{"compound": "GeSiO3", "space_group": "R-3", "method": "PET-OMat-S (machine-learned potential)", "lowest optical phonon at the zone centre (negative if imaginary) [cm⁻¹]": 142.0}
{"compound": "platinum dioxide (PtO2)", "space_group": "R-3m", "method": "HSE06+D3", "lowest optical phonon at the zone centre (negative if imaginary) [cm⁻¹]": 545.0}
{"compound": "BaRuIrGe2", "space_group": "I-4m2", "method": "SevenNet-0 (machine-learned potential)", "lowest optical phonon at the zone centre (negative if imaginary) [cm⁻¹]": 50.80}
{"compound": "Sr2CaCo3Si6", "space_group": "C2/m", "method": "DFT (PBEsol)", "lowest optical phonon at the zone centre (negative if imaginary) [cm⁻¹]": 85.08}
{"compound": "SiF4", "space_group": "I-43m", "system": "at 6 GPa", "method": "HSE06+D3", "lowest optical phonon at the zone centre (negative if imaginary) [cm⁻¹]": 205.8}
{"compound": "AlSb", "space_group": "F-43m", "system": "+2.25% shear strain between [110] and [001]", "method": "PET-OMAD-S (machine-learned potential)", "lowest optical phonon at the zone centre (negative if imaginary) [cm⁻¹]": 307.7}
{"compound": "calcium metatantalate (CaTa2O6)", "space_group": "C2/m", "method": "DFT (r2SCAN)", "lowest optical phonon at the zone centre (negative if imaginary) [cm⁻¹]": 118.0, "mean lattice thermal conductivity at 300 K [W/(m K)]": 7.543, "mean lattice thermal conductivity at 300 K with a single isotope of each element [W/(m K)]": 7.559}
{"compound": "Sn3H12GaN", "space_group": "R3m", "method": "vdW-DF2", "lowest optical phonon at the zone centre (negative if imaginary) [cm⁻¹]": -62.70}
{"compound": "LiHfIrGe", "space_group": "F-43m", "method": "BEEF-vdW", "lowest optical phonon at the zone centre (negative if imaginary) [cm⁻¹]": 158.1}
{"compound": "Zn2Si", "space_group": "Fm-3m", "method": "DFT (PBEsol)", "lowest optical phonon at the zone centre (negative if imaginary) [cm⁻¹]": 137.7}
{"compound": "Mg2Si2PSb3", "space_group": "C2", "method": "hybrid DFT (HSE06)", "lowest optical phonon at the zone centre (negative if imaginary) [cm⁻¹]": 62.02}
{"compound": "Na3TeF", "space_group": "Pm-3m", "system": "ε_biax = -0.8% in the (001) plane", "method": "WC", "lowest optical phonon at the zone centre (negative if imaginary) [cm⁻¹]": 102.0}
{"compound": "Cd2Zn3S2Se3", "space_group": "R3m", "system": "ε_biax = -1% in the (11-20) plane", "method": "PET-OMAD-S (machine-learned potential)", "lowest optical phonon at the zone centre (negative if imaginary) [cm⁻¹]": 28.97}
{"compound": "Rb2NaKH4", "space_group": "Cmmm", "method": "DFT (LDA)", "lowest optical phonon at the zone centre (negative if imaginary) [cm⁻¹]": -73.63}
{"compound": "Hg4ZnSe2Te3", "space_group": "R3m", "system": "-1% biaxial strain in the (11-20) plane", "method": "DFT (r2SCAN)", "lowest optical phonon at the zone centre (negative if imaginary) [cm⁻¹]": 15.46}
{"compound": "β-CuCNS", "space_group": "P63mc", "system": "+1% biaxial (10-10) strain at constant perpendicular cell length", "method": "DFT (PBEsol)", "lowest optical phonon at the zone centre (negative if imaginary) [cm⁻¹]": 35.16, "mean electronic relative permittivity": 4.970, "long-wavelength refractive index (mean over directions)": 2.229}
{"compound": "Be2SSe", "space_group": "P-4m2", "system": "at a pressure of 4.5 GPa", "method": "PET-OMat-S+D3(BJ) (machine-learned potential)", "lowest optical phonon at the zone centre (negative if imaginary) [cm⁻¹]": 178.3}
{"compound": "MgCuSn2Sb4", "space_group": "I-4", "method": "PET-OMAD-S (machine-learned potential)", "lowest optical phonon at the zone centre (negative if imaginary) [cm⁻¹]": 22.24}
{"compound": "Co6SiGe2", "space_group": "P-62m", "method": "DFT (r2SCAN)", "remark": "doubtful", "lowest optical phonon at the zone centre (negative if imaginary) [cm⁻¹]": -190.4}
{"compound": "KNa2P", "space_group": "Pmmn", "method": "DFT (PBEsol)", "lowest optical phonon at the zone centre (negative if imaginary) [cm⁻¹]": 48.17}
{"compound": "In2Ga2SSe3", "space_group": "Pm", "system": "ε_biax = -3% in the (001) plane", "method": "rVV10", "lowest optical phonon at the zone centre (negative if imaginary) [cm⁻¹]": 45.34}
{"compound": "Ca5B3O9F", "space_group": "Cm", "system": "at a pressure of 4 GPa", "method": "DFT (PBEsol)", "lowest optical phonon at the zone centre (negative if imaginary) [cm⁻¹]": 10.13, "mean electronic relative permittivity": 3.026, "long-wavelength refractive index (mean over directions)": 1.740}
{"compound": "La2YSc", "space_group": "R3m", "method": "DFT (PBEsol)", "lowest optical phonon at the zone centre (negative if imaginary) [cm⁻¹]": 40.46}
{"compound": "iron(II) oxide (FeO)", "space_group": "P42/mmc", "system": "lattice parameters set to CuO values", "method": "hybrid DFT (HSE06)", "remark": "doubtful", "lowest optical phonon at the zone centre (negative if imaginary) [cm⁻¹]": -191.2}
{"compound": "TiMoSi2", "space_group": "Pmn21", "method": "DFT (PBEsol)", "lowest optical phonon at the zone centre (negative if imaginary) [cm⁻¹]": 173.5}
{"compound": "Li3Y6Al2In", "space_group": "Immm", "method": "DFT (r2SCAN)", "lowest optical phonon at the zone centre (negative if imaginary) [cm⁻¹]": 58.20}
{"compound": "Bi2S2Se", "space_group": "R-3m", "method": "rev-vdW-DF2", "lowest optical phonon at the zone centre (negative if imaginary) [cm⁻¹]": 44.40}
{"compound": "TiMo2Si2C5", "space_group": "R3m", "system": "+2% biaxial strain in the (0001) plane, other dimensions held", "method": "DFT (r2SCAN)", "lowest optical phonon at the zone centre (negative if imaginary) [cm⁻¹]": 69.69}
{"compound": "Hf3In2Al", "space_group": "P4/mmm", "method": "DFT (PBEsol)", "lowest optical phonon at the zone centre (negative if imaginary) [cm⁻¹]": 63.77, "resistivity from phonons at 300 K (in the basal plane) [μΩ cm]": 13.27, "resistivity from phonons at 300 K (along c) [μΩ cm]": 48.37, "electron-phonon coupling constant λ": 0.351, "electrons' mean free path at 300 K [nm]": 7.004}
{"compound": "Ir2C", "space_group": "Pnnm", "method": "DFT (r2SCAN)", "lowest optical phonon at the zone centre (negative if imaginary) [cm⁻¹]": 76.21}
{"compound": "MnPt3Ga2", "space_group": "P-3m1", "method": "SevenNet-0 (machine-learned potential)", "remark": "not the ground state", "lowest optical phonon at the zone centre (negative if imaginary) [cm⁻¹]": 30.57}
{"compound": "ZrAuZn4", "space_group": "P6/mmm", "system": "ε_biax = +1.6% in the (11-20) plane", "method": "PET-MAD-S 1.6 (machine-learned potential)", "lowest optical phonon at the zone centre (negative if imaginary) [cm⁻¹]": 66.97}